Simulation summary

| Crystal | Symmetry | Functional | Result |
|---|---|---|---|
| LaHgTl | P63mc | DFT (PBE) | cell volume V (Z = 2) 174.4 Å³; volume per atom 29.07 Å³ |
| NbWZr$_{2}$S$_{8}$ | No. 156 | rVV10 | cell volume V 252.9 Å³; number of atoms in the cell 12 |
| CuAu-type NiPt | - | DFT (PBEsol) | cell volume V 25.64 Å³; number of formula units Z 1; volume per atom 12.82 Å³ |
| Sb$_{2}$Te$_{2}$S | No. 166 | optB86b-vdW | cell volume V (hexagonal axes, 15 atoms) 445.8 Å³ |
| NaPdNp$_{2}$S$_{4}$ | No. 63 | r2SCAN meta-GGA | cell volume V 733.4 Å³; number of atoms in the cell 32 |
| Ta$_{4}$Nb$_{5}$Pt$_{2}$ | No. 12 | r2SCAN meta-GGA | cell volume V 382.8 Å³; number of formula units Z 2 |
| NaMgSb | No. 129 | DFT (PBEsol) | cell volume V 162.2 Å³; number of atoms in the cell 6 |
| cubic perovskite PbSnO$_{3}$ | No. 221 | r2SCAN meta-GGA | cell volume V (5 atoms) 67.96 Å³; volume per atom 13.59 Å³ |
| CsCl-type LiAu | Pm-3m | DFT (PBE) | cell volume V 30.86 Å³; number of formula units Z 1 |
| MnZn3 | P63/mmc | r2SCAN meta-GGA | cell volume V 111.2 Å³; number of atoms in the cell 8; volume per atom 13.90 Å³ |
| 2H delafossite AgAlO$_{2}$ | - | DFT (PBEsol) | cell volume V (8 atoms) 88.27 Å³ |
| WC-type NbN | - | PET-OMAD-S (machine-learned potential) | cell volume V 21.33 Å³; number of atoms in the cell 2 |
| W | Im-3m | BLYP | cell volume V 33.32 Å³; number of atoms in the cell 2 |
| LuH$_{2}$Br | No. 166 | optPBE-vdW | cell volume V (hexagonal axes, Z = 6) 363.5 Å³; volume per atom 15.14 Å³ |
| Ti$_{3}$Rh$_{4}$ | No. 148 | r2SCAN meta-GGA | cell volume V (hexagonal axes, Z = 6) 612.4 Å³ |
| Hf2BeSiTe | P-6m2 | r2SCAN meta-GGA | cell volume V (Z = 1) 88.80 Å³ |
| La$_{3}$Ir$_{2}$ | No. 148 | DFT (PBEsol) | cell volume V (hexagonal axes) 1148 Å³; number of atoms in the cell 45 |
| Ba | No. 229 | DFT (PBEsol) | cell volume V 115.7 Å³; number of atoms in the cell 2; volume per atom 57.85 Å³ |
| BaB$_{2}$O$_{4}$ | No. 161 | r2SCAN meta-GGA | cell volume V (hexagonal axes) 1739 Å³; number of formula units Z 18; volume per atom 13.80 Å³ |
| Na$_{2}$ScAsSe$_{2}$S$_{2}$ | No. 10 | HSE06 hybrid DFT | cell volume V 172.6 Å³; number of formula units Z 1; volume per atom 21.57 Å³ |
| Cu$_{2}$Bi$_{2}$HfO$_{4}$Se$_{2}$ | No. 139 | r2SCAN meta-GGA | cell volume V 336.2 Å³; number of atoms in the cell 22 |
| RbSrF$_{3}$ | No. 11 | r2SCAN meta-GGA | cell volume V (Z = 2) 220.5 Å³ |
| Sr$_{2}$GeO$_{4}$ | No. 139 | r2SCAN meta-GGA | cell volume V (Z = 2) 182.5 Å³ |
| BaMgSi | No. 129 | MACE-MPA-0 (machine-learned potential) | cell volume V 171.6 Å³; number of atoms in the cell 6 |
| Ni$_{4}$CoAl$_{5}$ | No. 123 | r2SCAN meta-GGA | cell volume V (Z = 1) 116.4 Å³ |
| NbVMn | No. 74 | DFT (PBE) | cell volume V (Z = 4) 171.2 Å³ |
| CeSc(BO3)2 | R-3 | r2SCAN+U | cell volume V (hexagonal axes, 30 atoms) 350.1 Å³; volume per atom 11.67 Å³ |
| Ag$_{2}$Ga$_{2}$Se$_{3}$S | No. 5 | r2SCAN meta-GGA | cell volume V 382.2 Å³; number of formula units Z 2; volume per atom 23.89 Å³ |
| Co$_{4}$NiVS$_{8}$ | No. 160 | DFT (PBEsol) | cell volume V (hexagonal axes) 595.8 Å³; number of atoms in the cell 42 |
| BaCrO4 | Pnma | BLYP | cell volume V 403.4 Å³; number of atoms in the cell 24 |
| Nb$_{5}$Ta | No. 189 | r2SCAN meta-GGA | cell volume V 111.3 Å³; number of atoms in the cell 6 |
| Ni$_{2}$PdF$_{6}$ | No. 136 | r2SCAN+U | cell volume V (Z = 2) 217.4 Å³; volume per atom 12.08 Å³ |